Calculated properties

At the r²SCAN level, MgFeW2N4 (P2_1/m) shows a magnetization M of 0.49 μ_B/atom.
At the r²SCAN level, NaInGeSe4 (I-4) shows a magnetization M of 0.00 μ_B/atom.
According to revPBE, thortveitite-type manganous pyrophosphate (remark: in its own antiferromagnetic order) has a magnetization M of 0.00 μ_B/atom.
According to r²SCAN, Sr4AgF10 (R-3m) has a magnetization M of 0.07 μ_B/atom.
At the r²SCAN+U level, PbFeF5 (C2/c) shows a magnetization M of 0.00 μ_B/atom.
At the r²SCAN level, gadolinium digermanate (P1) shows a magnetization M of 0.00 μ_B/atom.
At the HSE level, caesium tungstate (Pnma) shows a magnetization M of 0.00 μ_B/atom.
At the r²SCAN level, MgHfRhIn (P4mm) shows a magnetization M of 0.04 μ_B/atom.